Calculated properties

Task: estimate the HSE06 result for CsAgPuCl$_{6}$ [P$\bar{3}$1c].
Answer: calculated min. direct gap 1.86 eV

Q: What does r2SCAN+rVV10 give for a neutral As vacancy in K6NbAs3O [P213] (As-rich)?
A: The formation energy without structural relaxation is 3.94 eV and the Δμ$_{tot}$ is 1 μ_B.

Q: What does PBEsol+DMFT at 600 K with a fixed double counting give for Ta2Mn3Ru [P63/mmc]?
A: The spectral weight on magnetic ions normalised to the total at the poorer edge of the DMFT energy gap, assigned 0 if there is no gap or a broad band sets it is 0.00 %.

Task: estimate the SevenNet-0 (machine-learned potential) result for Ta$_{2}$V$_{2}$W$_{3}$ [R$\bar{3}$m].
Answer: formation energy per atom -0.19 eV per atom